DFT results

* Sr2CeO4 [Pbam], holes: HSE06 with spin–orbit coupling Seebeck coefficient at 900 K (doping 1e+18 per cm³) 812 μV/K, Seebeck coefficient at 900 K (doping 1e+19 per cm³) 614 μV/K, Seebeck coefficient at 900 K (doping 1e+20 per cm³) 416 μV/K, Seebeck coefficient at 900 K (doping 1e+21 per cm³) 220 μV/K
* cubic yttrium oxide fluoride [#216], p-type conduction: HSE06 with spin–orbit coupling Seebeck coefficient at 900 K (doping 1e+18 per cm³) 990 μV/K, Seebeck coefficient at 900 K (doping 1e+19 per cm³) 792 μV/K, Seebeck coefficient at 900 K (doping 1e+20 per cm³) 593 μV/K, Seebeck coefficient at 900 K (doping 1e+21 per cm³) 395 μV/K
* ordered GeTe0.75S0.25 [#13], p-type conduction: r²SCAN with spin–orbit coupling (remark: The undoped crystal's own electrons and holes change the coefficient by 10 μV/K or more up to 10¹⁸ per cm³ at 600 K and up to 10¹⁹ at 900 K, and the second set's often at heavier doping and lower temperature too. Those values hang on the gap, and on giving electrons and holes the same relaxation time. r2SCAN usually makes a gap too narrow. HSE06 gives these bands a gap of 0.65 eV) Seebeck coefficient at 900 K (doping 1e+18 per cm³) 105 μV/K, Seebeck coefficient at 900 K (doping 1e+19 per cm³) 244 μV/K, Seebeck coefficient at 900 K (doping 1e+20 per cm³) 245 μV/K, Seebeck coefficient at 900 K (doping 1e+21 per cm³) 99 μV/K
* rubidium chloroplatinate [#225], electrons as charge carriers: HSE06 with spin–orbit coupling Seebeck coefficient at 900 K (doping 1e+18 per cm³) -681 μV/K, Seebeck coefficient at 900 K (doping 1e+19 per cm³) -483 μV/K, Seebeck coefficient at 900 K (doping 1e+20 per cm³) -287 μV/K, Seebeck coefficient at 900 K (doping 1e+21 per cm³) -110 μV/K
* Te3Se4 [C2/m], holes: r²SCAN with spin–orbit coupling (remark: The undoped crystal's own electrons and holes change the coefficient by 10 μV/K or more up to 10²¹ per cm³ at 300 K, up to 10²¹ at 600 K and up to 10²¹ at 900 K, and the second set's often at heavier doping and lower temperature too. Those values, of which some even have their sign reversed, hang on the overlap, and on giving electrons and holes the same relaxation time. r2SCAN can close a real gap. HSE06 gives these bands no gap) Seebeck coefficient at 900 K (doping 1e+18 per cm³) 10 μV/K, Seebeck coefficient at 900 K (doping 1e+19 per cm³) 9 μV/K, Seebeck coefficient at 900 K (doping 1e+20 per cm³) 9 μV/K, Seebeck coefficient at 900 K (doping 1e+21 per cm³) 5 μV/K
* η-Ta2N3, p-type conduction: HSE06 with spin–orbit coupling Seebeck coefficient at 900 K (doping 1e+18 per cm³) 16 μV/K, Seebeck coefficient at 900 K (doping 1e+19 per cm³) 16 μV/K, Seebeck coefficient at 900 K (doping 1e+20 per cm³) 16 μV/K, Seebeck coefficient at 900 K (doping 1e+21 per cm³) 13 μV/K
* AsPO4 [Pnma], electrons: r²SCAN with spin–orbit coupling Seebeck coefficient at 900 K (doping 1e+18 per cm³) -765 μV/K, Seebeck coefficient at 900 K (doping 1e+19 per cm³) -567 μV/K, Seebeck coefficient at 900 K (doping 1e+20 per cm³) -369 μV/K, Seebeck coefficient at 900 K (doping 1e+21 per cm³) -174 μV/K
* SrNaAs [#189], electrons as charge carriers: HSE06 with spin–orbit coupling Seebeck coefficient at 900 K (doping 1e+18 per cm³) -403 μV/K, Seebeck coefficient at 900 K (doping 1e+19 per cm³) -217 μV/K, Seebeck coefficient at 900 K (doping 1e+20 per cm³) -105 μV/K
* Cd3O2Cl2 [P21/c], electrons: HSE06 with spin–orbit coupling Seebeck coefficient at 900 K (doping 1e+18 per cm³) -462 μV/K, Seebeck coefficient at 900 K (doping 1e+19 per cm³) -268 μV/K, Seebeck coefficient at 900 K (doping 1e+20 per cm³) -104 μV/K
* wurtzite-derived Mg2SbN3 [#36], p-type conduction: HSE06 with spin–orbit coupling Seebeck coefficient at 900 K (doping 1e+18 per cm³) 758 μV/K, Seebeck coefficient at 900 K (doping 1e+19 per cm³) 560 μV/K, Seebeck coefficient at 900 K (doping 1e+20 per cm³) 365 μV/K, Seebeck coefficient at 900 K (doping 1e+21 per cm³) 195 μV/K
* α-nitrate of potash, p-type conduction: r²SCAN with spin–orbit coupling (remark: The holes are so heavy that they may hop rather than move in bands, which the calculation assumes) Seebeck coefficient at 900 K (doping 1e+18 per cm³) 846 μV/K, Seebeck coefficient at 900 K (doping 1e+19 per cm³) 647 μV/K, Seebeck coefficient at 900 K (doping 1e+20 per cm³) 449 μV/K, Seebeck coefficient at 900 K (doping 1e+21 per cm³) 249 μV/K
* PdRuHf2Sb2 [#122], p-type conduction: HSE06 with spin–orbit coupling Seebeck coefficient at 900 K (doping 1e+18 per cm³) 674 μV/K, Seebeck coefficient at 900 K (doping 1e+19 per cm³) 508 μV/K, Seebeck coefficient at 900 K (doping 1e+20 per cm³) 314 μV/K, Seebeck coefficient at 900 K (doping 1e+21 per cm³) 146 μV/K
* Be2CdSe3 [#43], electrons as charge carriers: HSE06 with spin–orbit coupling Seebeck coefficient at 900 K (doping 1e+18 per cm³) -538 μV/K, Seebeck coefficient at 900 K (doping 1e+19 per cm³) -346 μV/K, Seebeck coefficient at 900 K (doping 1e+20 per cm³) -182 μV/K, Seebeck coefficient at 900 K (doping 1e+21 per cm³) -75 μV/K
* TiBa3O5 [#140], electrons as charge carriers: HSE06 with spin–orbit coupling Seebeck coefficient at 900 K (doping 1e+18 per cm³) -741 μV/K, Seebeck coefficient at 900 K (doping 1e+19 per cm³) -543 μV/K, Seebeck coefficient at 900 K (doping 1e+20 per cm³) -345 μV/K, Seebeck coefficient at 900 K (doping 1e+21 per cm³) -149 μV/K
* CaScAlSiO6 [C2], electrons: r²SCAN with spin–orbit coupling Seebeck coefficient at 900 K (doping 1e+18 per cm³) -810 μV/K, Seebeck coefficient at 900 K (doping 1e+19 per cm³) -611 μV/K, Seebeck coefficient at 900 K (doping 1e+20 per cm³) -413 μV/K, Seebeck coefficient at 900 K (doping 1e+21 per cm³) -213 μV/K
* Ag2CdSnSe3S [Cm], holes: r²SCAN with spin–orbit coupling (remark: The undoped crystal's own electrons and holes change the coefficient by 10 μV/K or more up to 10¹⁹ per cm³ at 600 K and up to 10²⁰ at 900 K, and the second set's often at heavier doping and lower temperature too. Those values, of which some even have their sign reversed, hang on the gap, and on giving electrons and holes the same relaxation time. r2SCAN usually makes a gap too narrow. HSE06 gives these bands a gap of 0.81 eV) Seebeck coefficient at 900 K (doping 1e+18 per cm³) -102 μV/K, Seebeck coefficient at 900 K (doping 1e+19 per cm³) 53 μV/K, Seebeck coefficient at 900 K (doping 1e+20 per cm³) 312 μV/K, Seebeck coefficient at 900 K (doping 1e+21 per cm³) 164 μV/K